Computed values

r²SCAN run on LaYGa2O6 [Pmn21] finished: net magnetization = 0.00 μB/atom
r2SCAN+rVV10 run on GaZn3Pt4 [Pmmm], (401) facet finished: work function φ = 5.06 eV
r2SCAN+rVV10 run on PdHf [P4/nmm] finished: electronic density of states near the Fermi level (within about 0.2 eV) = 0.776 states/eV per atom, Fermi-surface average of vF = 2.655 10⁵ m/s
HSE06+SOC run on HgMgSeS [R3m], holes in the valence band finished: S (300 K, doping 1e+18 cm⁻³) = 443 μV K⁻¹, S (300 K, doping 1e+19 cm⁻³) = 254 μV K⁻¹, S (300 K, doping 1e+20 cm⁻³) = 109 μV K⁻¹, S (300 K, doping 1e+21 cm⁻³) = 43 μV K⁻¹
r²SCAN run on GdP7 [P21/c] finished: computed band gap = 0.82 eV
HSE06+SOC run on U2Rb2O7 [P21/c], holes in the valence band finished: S (600 K, doping 1e+18 cm⁻³) = 736 μV K⁻¹, S (600 K, doping 1e+19 cm⁻³) = 537 μV K⁻¹, S (600 K, doping 1e+20 cm⁻³) = 340 μV K⁻¹, S (600 K, doping 1e+21 cm⁻³) = 150 μV K⁻¹
r²SCAN run on AmCuRaS3 [Cmcm] finished: number of electrons in occupied 3d states per Cu atom = 9.7, copper 3d band centre (filled states only, Fermi level at zero) = -2.22 eV, number of electrons in occupied 6d states per Am atom = 2.1, number of electrons in occupied 5f states per Am atom = 6.4, americium 5f band centre (filled states only, Fermi level at zero) = -0.81 eV, number of electrons in occupied 3p states per S atom = 4.9
r²SCAN run on ScTl2NaF6 [Fm-3m] finished: shear modulus = 23 GPa, Young's modulus E = 60 GPa
r2SCAN+rVV10 and r2SCAN run on SrAg2SnSe2S2 [C2] finished: frequency of the strongest IR mode = 144 cm⁻¹, maximum IR mode intensity = 262 km/mol, sum of IR intensities = 1666 km/mol, largest ωLO among the polar modes = 363 cm⁻¹
r2SCAN+SOC run on PdNi8Co2 [C2/m] finished: Co orbital moment for magnetization along [304] = 0.079 Bohr magnetons
r²SCAN run on BiRh3La [Imma] finished: reflectance (λ = 450 nm) = 51 %, reflectance (λ = 550 nm) = 56 %, reflectance (λ = 633 nm) = 58 %, reflectance (λ = 650 nm) = 58 %
r²SCAN run on Y3MgZn [Cmcm] finished: single-crystal elastic constant C11 = 91.7 GPa, single-crystal elastic constant C12 = 38.9 GPa, single-crystal elastic constant C13 = 18.5 GPa, single-crystal elastic constant C22 = 64.7 GPa, single-crystal elastic constant C23 = 42.6 GPa, single-crystal elastic constant C33 = 81.0 GPa
r²SCAN run on BaCuCO3F2 [Pbcm] finished: one-dimensional rms displacement of Ba atoms at 0 K = 0.039 Å, one-dimensional rms displacement of Cu atoms at 0 K = 0.043 Å, one-dimensional rms displacement of C atoms at 0 K = 0.051 Å, one-dimensional rms displacement of O atoms at 0 K = 0.060 Å, one-dimensional rms displacement of F atoms at 0 K = 0.069 Å
r²SCAN run on TiTe–ZnO (10-10) interface finished: specific interfacial energy = -3.40 J m-2
r²SCAN run on W4V5Nb2 [P-1] (remark: metallic, and in good metals electrons carry most of the heat) finished: bulk modulus divided by modulus of rigidity = 3.47, speed of sound (longitudinal) = 5.19 km s⁻¹, shear-wave speed cs = 2.37 km s⁻¹, average acoustic velocity = 2.67 km s⁻¹, Debye temp. = 321 K, minimum lattice thermal conductivity κ_min = 0.90 W m⁻¹ K⁻¹
GFN1-xTB (tight binding) run on Ge7SiC8 [R3m], at 0.5 GPa finished: electronic density of states near the Fermi level (within about 0.4 eV) = 0.190 states/eV per atom
r²SCAN run on LaPdZn2 [Cmcm] finished: (ρλ)_max (worst transport axis) = 24.7 ×10⁻¹⁶ Ω m²
r2SCAN+rVV10 run on Pnma ThSe2(100) on F-43m AlAs(110) finished: work of separation = 0.433 J m-2, shortest nearest-neighbor distance across the interface = 2.32 Å, interface dipole = 0.506 eV
r2SCAN shifted to the HSE06 gap run on ScLa2TlO6 [P21/c] finished: n(589 nm, E ⊥ ab) = 2.13, refractive index n along [010] at λ = 589 nm = 2.18, real part of the refractive index for E ∥ a at 589 nm = 2.18
r2SCAN+rVV10 run on Y4Sb3Se [Cmmm] (remark: metallic, and in good metals electrons carry most of the heat) finished: bulk modulus divided by modulus of rigidity = 1.58, speed of sound (longitudinal) = 4.66 km s⁻¹, shear-wave speed cs = 2.73 km s⁻¹, average acoustic velocity = 3.03 km s⁻¹, Debye temp. = 296 K, minimum lattice thermal conductivity κ_min = 0.61 W m⁻¹ K⁻¹
r²SCAN run on W2Ta2Ba3K2O15 [P-3m1] finished: volume per atom = 14.3 A^3/atom
r²SCAN run on ScCuSrSe3 [Pnma] finished: electric field gradient (EFG) Vzz at strontium nuclei = 3.48 ×10²¹ V/m², electric field gradient asymmetry η at the strontium nucleus = 0.04, Sr NQCC (absolute value) = 25.7 MHz, frequency of the uppermost Sr NQR line = 4.28 MHz, electric field gradient (EFG) Vzz at copper nuclei = 1.07 ×10²¹ V/m², electric field gradient asymmetry η at the copper nucleus = 0.00
r2SCAN+U run on Mn3Li8Si4O15 [C2] finished: formation energy = -2.65 eV per atom
r2SCAN+U run on MnCaF5 [P21/c] finished: number of electrons in occupied 3d states per Mn atom = 4.7, occupied Mn 3d band centre relative to the VBM = -3.49 eV, number of electrons in occupied 2p states per F atom = 5.7, occupied F 2p band centre relative to the VBM = -3.60 eV